With GGA-PBEsol, we obtain for HfTiNb2Ge2 (space group I4mm) a volume of the conventional unit cell of 206.3 Å³ and a number of formula units Z of 2.
With rev-vdW-DF2, we obtain for AsHBr₂ (space group Cmc2₁) a conventional cell volume (Z = 4) of 393.6 Å³ and a volume per atom of 24.60 Å³.
With vdW-DF3-opt2, we obtain for Ga₄AsBi₃ (space group I-42m) a volume of the unit cell (16 atoms) of 478.6 Å³ and a volume per atom of 29.92 Å³.
Calculations on magnesium diazide (space group Fddd) with HSE06 (remark: doubtful: it relaxed to a cell whose proportions differ from the given one's by over 8%) yield a unit-cell volume of 1056 Å³, a number of formula units Z of 8 and a volume per atom of 18.86 Å³.
Calculations on SrSnTeO6 (space group P312) with PET-OMAD-S (machine-learned potential) yield a cell volume (9 atoms) of 133.8 Å³.
Calculations on Th₂MnN₃ (space group Immm) with r²SCAN yield a cell volume V (Z = 2) of 173.2 Å³.
With r2SCAN+rVV10, we obtain for ScFeLiS₃ (space group P6₃22) a cell volume V (Z = 2) of 201.7 Å³.
With GGA-PBEsol, we obtain for ZnNaCs₂F₆ (space group Fm-3m) a unit cell volume (Z = 4) of 654.2 Å³.
With vdW-DF-C09, we obtain for Ba2LaSbO6 (space group R-3) a conventional cell volume (hexagonal axes) of 484.5 Å³ and a number of atoms in the cell of 30.
Calculations on Nb2BC (space group Amm2) with HSE06 yield a volume of the conventional unit cell of 86.12 Å³ and a number of atoms in the cell of 8.
With LDA, we obtain for In₂Sb₂SeSTe₄ (space group P2/m) a volume of the conventional unit cell (10 atoms) of 279.9 Å³ and a volume per atom of 27.99 Å³.
With MACE-MPA-0 (machine-learned potential), we obtain for TiCa₂O₄ (space group I4/mmm) a unit cell volume (14 atoms) of 178.2 Å³.
With r²SCAN, we obtain for Al₅CuIrBa (space group Imm2) a unit cell volume (Z = 2) of 308.8 Å³ and a volume per atom of 19.30 Å³.
With r²SCAN, we obtain for Zn3InGaN4 (space group P1) a cell volume (54 atoms) of 708.5 Å³.
Calculations on YPt2Be2 (space group I4/mmm) with r²SCAN yield a unit-cell volume of 155.4 Å³ and a number of atoms in the cell of 10.
With r2SCAN+D4, we obtain for RbK4F5 (space group C2/m) a volume of the unit cell of 387.5 Å³, a number of formula units Z of 2 and a volume per atom of 19.37 Å³.
With r2SCAN+rVV10, we obtain for SnY₂C₆ (space group P-3m1) a conventional cell volume of 127.8 Å³ and a number of formula units Z of 1.
With LDA, we obtain for Sc2O3 (space group R-3) a conventional cell volume (hexagonal axes, 30 atoms) of 353.6 Å³.
Calculations on AlW₆Ge (space group Pmma) with r²SCAN yield a cell volume of 248.2 Å³ and a number of atoms in the cell of 16.
With r²SCAN, we obtain for BaPd4Ag8 (space group I4/mmm) a unit cell volume of 486.7 Å³ and a number of formula units Z of 2.
Calculations on Cs4KSnWO3F9 (space group Pm) with r²SCAN yield a volume of the conventional unit cell of 384.6 Å³ and a number of atoms in the cell of 19.
Calculations on GaAlIn₂Te₂Se₂ (space group P1) with PET-MAD-S 1.6 (machine-learned potential) yield a volume of the conventional unit cell of 240.4 Å³ and a number of atoms in the cell of 8.
With r2SCAN+SOC, we obtain for LaMg₃ (space group P6₃/mmc) a conventional cell volume of 220.6 Å³ and a number of atoms in the cell of 8.
With r2SCAN+rVV10, we obtain for BaBe2SnCl8 (space group R-3) a unit cell volume (hexagonal axes) of 855.0 Å³ and a number of formula units Z of 3.